First-principles data

BaZnIn₄ [Cmcm] by LDA (remark: doubtful: it includes the strain energy of another functional's geometry) => formation energy -0.30 eV per atom
MgSnS₂ [P2₁/m] by HSE06+D3 => formation energy -1.04 eV per atom
CuAuNiSn₂ [P3m1] by optPBE-vdW (remark: doubtful: it includes the strain energy of another functional's geometry) => formation energy -0.04 eV per atom
Na3Ba3As2Bi [P-62m] by PBEsol => formation energy -0.83 eV per atom
cubic Cs₂AgBiBr₆ by B3LYP => formation energy -1.28 eV per atom
Ba₂CeAg₅S₆ [C2/m] by r2SCAN => formation energy -1.25 eV per atom
PmMgIr [P21/m] by r2SCAN => formation energy -0.67 eV per atom
C38H30Cl2O2P2Ru [P-1] by r2SCAN+rVV10 => formation energy -0.07 eV per atom
LaZr₃N₅ [C2/m] by r2SCAN => formation energy -1.81 eV per atom
Cu₂Al₂Te₂SeS [P1] by HSE06 => formation energy -0.68 eV per atom
Ti₄NiZn₅ [P4/mmm] by r2SCAN => formation energy -0.25 eV per atom
Hf2Fe2Ge2C [C2/m] by r2SCAN => formation energy -0.44 eV per atom